Compound  Symmetry  Functional  Result
MgGa2Br4  No. 12  r2SCAN+rVV10  electron effective mass parallel to the layers 0.92 m_0; electron density-of-states effective mass 2.3 m_0; effective density of states for electrons at T = 300 K 8.8e+19 per cm³; E_CB2 − E_CB1 0.21 eV; m_h* 2.0 m_0; in-plane hole mass 2.0 m_0
In2AlSbSe6  No. 15  r2SCAN+rVV10  electron effective mass parallel to the layers 0.32 m_0; electron density-of-states effective mass 0.97 m_0; effective density of states for electrons at T = 300 K 2.4e+19 per cm³; E_CB2 − E_CB1 0.39 eV; m_h* 1.3 m_0; in-plane hole mass 1.3 m_0
NpSnBr5  P21/m  r2SCAN+rVV10  electron effective mass parallel to the layers 25 m_0; electron density-of-states effective mass 13 m_0; effective density of states for electrons at T = 300 K 1.2e+21 per cm³; spacing of the two lowest conduction bands in the spin channel of the CBM 0.00 eV; spin splitting between the conduction band edges 0.11 eV; m_h* 8.5 m_0
PdAsS  No. 60  r2SCAN+rVV10  electron effective mass parallel to the layers 1.4 m_0; electron density-of-states effective mass 2.7 m_0; effective density of states for electrons at T = 300 K 1.1e+20 per cm³; E_CB2 − E_CB1 0.00 eV; m_h* 1.5 m_0; in-plane hole mass 2.2 m_0
YCl3  No. 12  r2SCAN+rVV10  electron effective mass parallel to the layers 1.4 m_0; electron density-of-states effective mass 2.1 m_0; effective density of states for electrons at T = 300 K 7.6e+19 per cm³; E_CB2 − E_CB1 0.06 eV; m_h* 2.0 m_0; in-plane hole mass 5.0 m_0